{"formula": "AgGa3Sb2Te2", "sg": "P-4m2, #115", "case": "temperature: 900, bands: hse06, doping: 19", "xc": "Boltzmann transport in two models of scattering (r2SCAN's bands fitted to HSE06's, with spin-orbit coupling)", "two-signed Seebeck coefficient S (T = 900 K) [uV/K]": -190}